First-principles data

Calculations on Cs₆Br₅Cl in #189 with r²SCAN yield an average volume per atom of 47.8 A^3/atom.
With r²SCAN+rVV10, we obtain for Bi₂Ag in #12 an average volume per atom of 27.2 A^3/atom.